{"formula": "K3 O6 Sc2 Tl1", "sg": "#12", "xc": "HSE06", "theoretical band-gap energy [eV]": 3.7}
{"formula": "TiV3In2C2", "sg": "P3m1", "xc": "HSE06", "theoretical band-gap energy [eV]": 0.0}
{"formula": "Ag1 P3 Si2", "sg": "#8", "xc": "PBEsol", "theoretical band-gap energy [eV]": 0.0}
{"formula": "WSCl4", "sg": "P-1", "xc": "HSE06+D3(BJ)", "theoretical band-gap energy [eV]": 2.8}
{"formula": "Rb7N12Cl", "sg": "R-3", "xc": "HSE06", "theoretical band-gap energy [eV]": 1.1}
{"formula": "Na2 S4 Sc1 Y1", "sg": "#10", "xc": "HSE06", "theoretical band-gap energy [eV]": 2.9}
{"formula": "Ba2 Pb3 S6 Sn1", "sg": "#5", "xc": "HSE06", "theoretical band-gap energy [eV]": 1.8}
{"formula": "Hf2N2S", "sg": "P-3m1", "xc": "r²SCANh", "theoretical band-gap energy [eV]": 1.8}
{"formula": "Pt1 S3 Te1 W1", "sg": "#156", "xc": "HSE06", "theoretical band-gap energy [eV]": 0.0}
{"formula": "SrCu2SiSe4", "sg": "P3121", "xc": "HSE06", "theoretical band-gap energy [eV]": 2.5}
{"formula": "Ta2NbN3", "sg": "P-62c", "xc": "OFR2", "theoretical band-gap energy [eV]": 0.0}
{"formula": "Tl3Bi2NpS6", "sg": "C2/m", "xc": "HSE06", "theoretical band-gap energy [eV]": 1.2}
{"formula": "Be4 Cd1 Te5", "sg": "#119", "xc": "HSE06", "theoretical band-gap energy [eV]": 2.5}
{"formula": "stannite CuZn2GaSe4", "sg": "#121", "xc": "HSE06", "theoretical band-gap energy [eV]": 1.8}
{"formula": "Ca5FeSi6O18", "sg": "P-1", "xc": "HSE06", "theoretical band-gap energy [eV]": 4.0}
{"formula": "1T-TiS2", "sg": "#164", "case": "ε_[0001] = -2%, uniaxial", "xc": "GFN1-xTB (tight binding)", "remark": "doubtful: it relaxed to a cell whose proportions differ from the given one's by over 8%", "theoretical band-gap energy [eV]": 0.0, "lab value": "unstrained TiS2 (1T, P-3m1): band gap 0.17 eV"}
{"formula": "O4 Pb2 Sn1", "sg": "#139", "xc": "HSE06", "theoretical band-gap energy [eV]": 3.1}
{"formula": "orthorhombic KMgCl3", "xc": "HSE06", "theoretical band-gap energy [eV]": 6.1}
{"formula": "Ca1 Fe1 Ni1 P2", "sg": "#119", "xc": "r²SCAN", "theoretical band-gap energy [eV]": 0.0}
{"formula": "Ag1 Ca1 Ga3", "sg": "#119", "case": "constrained to the CaMgGa3 lattice", "xc": "r²SCAN+SOC", "theoretical band-gap energy [eV]": 0.0}
{"formula": "Ge4TeSe3", "sg": "R3m", "xc": "r²SCAN+rVV10", "theoretical band-gap energy [eV]": 0.2}
{"formula": "C1 S2", "sg": "#136", "case": "at p = 4 GPa", "xc": "rVV10", "theoretical band-gap energy [eV]": 1.8}
{"formula": "Ca1 O5 Sn2", "sg": "#63", "xc": "HSE06", "theoretical band-gap energy [eV]": 3.3}
{"formula": "Ag2 Mg1 Se1 Si1 Te3", "sg": "#8", "xc": "r²SCAN", "theoretical band-gap energy [eV]": 1.0}